1. cadmium diphosphide (CdP2) (I4122), mobile holes (h⁺): HSE06+SOC S at carrier concentration 1e+18 cm⁻³ and T = 900 K 632 μV K⁻¹, S at carrier concentration 1e+19 cm⁻³ and T = 900 K 435 μV K⁻¹, S at carrier concentration 1e+20 cm⁻³ and T = 900 K 242 μV K⁻¹, S at carrier concentration 1e+21 cm⁻³ and T = 900 K 86 μV K⁻¹
2. rubidium hexachloroplatinate (Rb2PtCl6) (Fm-3m), mobile holes (h⁺): r2SCAN+SOC S at carrier concentration 1e+18 cm⁻³ and T = 900 K 792 μV K⁻¹, S at carrier concentration 1e+19 cm⁻³ and T = 900 K 594 μV K⁻¹, S at carrier concentration 1e+20 cm⁻³ and T = 900 K 395 μV K⁻¹, S at carrier concentration 1e+21 cm⁻³ and T = 900 K 192 μV K⁻¹
3. GaAuMg2Se4 (I-42m), conduction electrons: r2SCAN+SOC S at carrier concentration 1e+18 cm⁻³ and T = 900 K -400 μV K⁻¹, S at carrier concentration 1e+19 cm⁻³ and T = 900 K -212 μV K⁻¹, S at carrier concentration 1e+20 cm⁻³ and T = 900 K -77 μV K⁻¹
4. AgLaO2 (R-3m), conduction electrons: HSE06+SOC S at carrier concentration 1e+18 cm⁻³ and T = 900 K -724 μV K⁻¹, S at carrier concentration 1e+19 cm⁻³ and T = 900 K -526 μV K⁻¹, S at carrier concentration 1e+20 cm⁻³ and T = 900 K -330 μV K⁻¹, S at carrier concentration 1e+21 cm⁻³ and T = 900 K -150 μV K⁻¹
5. C6H6CaCl2N2O (Pc), electrons: r2SCAN+SOC S at carrier concentration 1e+18 cm⁻³ and T = 900 K -724 μV K⁻¹, S at carrier concentration 1e+19 cm⁻³ and T = 900 K -525 μV K⁻¹, S at carrier concentration 1e+20 cm⁻³ and T = 900 K -327 μV K⁻¹, S at carrier concentration 1e+21 cm⁻³ and T = 900 K -129 μV K⁻¹
6. ZnBaAsF (P4/nmm), mobile holes (h⁺): HSE06+SOC S at carrier concentration 1e+18 cm⁻³ and T = 900 K 515 μV K⁻¹, S at carrier concentration 1e+19 cm⁻³ and T = 900 K 457 μV K⁻¹, S at carrier concentration 1e+20 cm⁻³ and T = 900 K 268 μV K⁻¹, S at carrier concentration 1e+21 cm⁻³ and T = 900 K 101 μV K⁻¹
7. YbCs2Cl4 (I4/mmm), mobile holes (h⁺): HSE06+SOC (remark: The holes are so heavy that they may hop rather than move in bands, which the calculation assumes) S at carrier concentration 1e+18 cm⁻³ and T = 900 K 875 μV K⁻¹, S at carrier concentration 1e+19 cm⁻³ and T = 900 K 676 μV K⁻¹, S at carrier concentration 1e+20 cm⁻³ and T = 900 K 478 μV K⁻¹, S at carrier concentration 1e+21 cm⁻³ and T = 900 K 278 μV K⁻¹
8. hafnium indium carbide MAX phase (P63/mmc), mobile holes (h⁺): r2SCAN+SOC (remark: The undoped crystal's own electrons and holes change the coefficient by 10 μV/K or more up to 10²¹ per cm³ at 300 K, up to 10²¹ at 600 K and up to 10²¹ at 900 K, and the second set's often at heavier doping and lower temperature too. Those values hang on the overlap, and on giving electrons and holes the same relaxation time. r2SCAN can close a real gap) S at carrier concentration 1e+18 cm⁻³ and T = 900 K 7 μV K⁻¹, S at carrier concentration 1e+19 cm⁻³ and T = 900 K 7 μV K⁻¹, S at carrier concentration 1e+21 cm⁻³ and T = 900 K 9 μV K⁻¹
9. ZnTiF6 (R-3), electrons: r2SCAN+SOC (remark: The electrons are so heavy that they may hop rather than move in bands, which the calculation assumes) S at carrier concentration 1e+18 cm⁻³ and T = 900 K -918 μV K⁻¹, S at carrier concentration 1e+19 cm⁻³ and T = 900 K -720 μV K⁻¹, S at carrier concentration 1e+20 cm⁻³ and T = 900 K -522 μV K⁻¹, S at carrier concentration 1e+21 cm⁻³ and T = 900 K -322 μV K⁻¹
10. Mg2AgF5 (Cmcm), conduction electrons: HSE06+SOC S at carrier concentration 1e+18 cm⁻³ and T = 900 K -567 μV K⁻¹, S at carrier concentration 1e+19 cm⁻³ and T = 900 K -370 μV K⁻¹, S at carrier concentration 1e+20 cm⁻³ and T = 900 K -183 μV K⁻¹
11. indium(III) sulfide (In2S3) (I41md), conduction electrons: HSE06+SOC S at carrier concentration 1e+18 cm⁻³ and T = 900 K -487 μV K⁻¹, S at carrier concentration 1e+19 cm⁻³ and T = 900 K -292 μV K⁻¹, S at carrier concentration 1e+20 cm⁻³ and T = 900 K -122 μV K⁻¹
12. AlBa3Sb3 (Cmce), conduction electrons: HSE06+SOC S at carrier concentration 1e+18 cm⁻³ and T = 900 K -365 μV K⁻¹, S at carrier concentration 1e+19 cm⁻³ and T = 900 K -387 μV K⁻¹, S at carrier concentration 1e+20 cm⁻³ and T = 900 K -208 μV K⁻¹
13. MgSiAsP (I212121), mobile holes (h⁺): r2SCAN+SOC S at carrier concentration 1e+18 cm⁻³ and T = 900 K 724 μV K⁻¹, S at carrier concentration 1e+19 cm⁻³ and T = 900 K 527 μV K⁻¹, S at carrier concentration 1e+20 cm⁻³ and T = 900 K 336 μV K⁻¹, S at carrier concentration 1e+21 cm⁻³ and T = 900 K 165 μV K⁻¹
14. V2SrF12 (P-4m2), mobile holes (h⁺): HSE06+SOC (remark: The holes are so heavy that they may hop rather than move in bands, which the calculation assumes) S at carrier concentration 1e+18 cm⁻³ and T = 900 K 960 μV K⁻¹, S at carrier concentration 1e+19 cm⁻³ and T = 900 K 763 μV K⁻¹, S at carrier concentration 1e+20 cm⁻³ and T = 900 K 564 μV K⁻¹, S at carrier concentration 1e+21 cm⁻³ and T = 900 K 368 μV K⁻¹
15. 4H-silicon carbide (P63mc), conduction electrons: HSE06+SOC S at carrier concentration 1e+18 cm⁻³ and T = 900 K -648 μV K⁻¹, S at carrier concentration 1e+19 cm⁻³ and T = 900 K -451 μV K⁻¹, S at carrier concentration 1e+20 cm⁻³ and T = 900 K -264 μV K⁻¹, S at carrier concentration 1e+21 cm⁻³ and T = 900 K -116 μV K⁻¹
16. β-calcium tetraborate, mobile holes (h⁺): HSE06+SOC S at carrier concentration 1e+18 cm⁻³ and T = 900 K 828 μV K⁻¹, S at carrier concentration 1e+19 cm⁻³ and T = 900 K 629 μV K⁻¹, S at carrier concentration 1e+20 cm⁻³ and T = 900 K 431 μV K⁻¹, S at carrier concentration 1e+21 cm⁻³ and T = 900 K 234 μV K⁻¹